DFT results

With DFT-r2SCAN, we obtain for ZrSiP<sub>2</sub> (space group Pm, no. 6) a sunlight absorbed by an opaque piece of 51 %, a daylight through a 10 nm film of 23 %, a width of hyperbolic range of 0.00 eV and a mean interband ε2 from 800 to 2500 nm of 17.
With DFT-r2SCAN, we obtain for BaMgSi (space group P4/nmm, no. 129) a sunlight absorbed by an opaque piece of 56 %, a daylight through a 10 nm film of 21 %, a width of hyperbolic range of 0.00 eV and a mean interband ε2 from 800 to 2500 nm of 4.8.